Computed values

ZrGeO4 in I41/a, Ge vacancy / r2SCAN with HSE06 band edges / charge-state transition level (2+/+) referenced to the VBM: 1.39 eV / charge-state transition level (2+/+) under the CBM: 4.39 eV / charge-state transition level (+/0) referenced to the VBM: 1.94 eV / charge-state transition level (+/0) under the CBM: 3.84 eV / charge-state transition level (0/-) referenced to the VBM: 2.04 eV / charge-state transition level (0/-) under the CBM: 3.73 eV
ordered Mg0.25Cd0.25Zn0.5S in Amm2, no. 38 / hybrid DFT (HSE06) / calculated E_gap: 3.1 eV
C28H26N2O4Ti in C2, no. 5 / r2SCAN+rVV10 / convex hull distance ΔE_hull: 226 meV per atom / cohesive energy of the solid: 5.14 eV/atom / D_calc: 1.47 g/cm³
MoMn2P12 in C2/c / DFT (r2SCAN) / molybdenum phonon band centre: 221 cm⁻¹ / manganese phonon band centre: 326 cm⁻¹ / phosphorus phonon band centre: 340 cm⁻¹